DFT results

Calculations on a self-localized electron in Ag2Al2TeSe3 in C2 with r2SCAN+rVV10 (remark: no self-trapped carrier was found) yield an EST of 0.00 eV. Calculations on a self-trapped electron in CdZnSe2 in I-42d with r2SCAN+rVV10 (remark: no self-trapped carrier was found) yield an EST of 0.00 eV.